Simulation summary

Crystal; Space group; Functional; Cell length a [Å]; Lattice constant b [Å]; Unit cell dimension c [Å]
MgCu2CrF7; Imma; PBE+U; 7.400; 10.79; 7.242